Computed values

Calculations on tetragonal Ir₂KAs₂ (space group I4/mmm) with r2SCAN yield a cell volume (Z = 2) of 216.7 Å³ and a volume per atom of 21.67 Å³.
Calculations on monoclinic Tl₂YLaS₄ (space group P2/m) with PET-MAD-S 1.6 (machine-learned potential) yield a cell volume of 222.7 Å³ and a number of formula units Z of 1.
With PBEsol, we obtain for tetragonal europium diselenide (EuSe₂) (space group P4/nmm) a unit cell volume (Z = 2) of 139.2 Å³ and a volume per atom of 23.20 Å³.
With r2SCAN+rVV10, we obtain for Li2Cu2ZrSe4 (space group C2/m) a unit-cell volume (18 atoms) of 343.1 Å³ and a volume per atom of 19.06 Å³.